First-principles data

We ran HSE06 hybrid DFT on the (100) surface of strontium gallium antimonide SrGaSb (Pnma) (slab thickness = 12.1 Å) and found that its calculated electronic band gap is 0.00 eV.

We ran HSE06 hybrid DFT on a (010)-oriented film of palladium copper germanide Pd₆Cu₅Ge (slab thickness of about 13 Å, surface indexed in the ordered cell) and found that its calculated electronic band gap is 0.00 eV.

When the W-Cu-Al compound WCuAl₂ (I4/mmm) is calculated with WC, the calculated electronic band gap is 0.00 eV.

We ran r2SCAN+rVV10 on He (Fm-3m) and found that its calculated electronic band gap is 18.21 eV.

When the cesium potassium neptunium oxide CsKNp₂O₇ (P4/mmm) is calculated with HSE06 hybrid DFT, the calculated electronic band gap is 3.20 eV.

We ran HSE06 hybrid DFT on the cesium praseodymium sulfide CsPrS₂ (P6₃/mmc) (remark: 4f levels left out) and found that its calculated electronic band gap is 3.08 eV.

When a (100) film of CaPdAgSi2 (about 10 Å thick, with Cu for the outermost Ag) is calculated with HSE06 hybrid DFT, the calculated electronic band gap is 0.00 eV.

When the scandium arsenide Sc₂As (P6̄2m) is calculated with GGA-PBEsol, the calculated electronic band gap is 0.00 eV.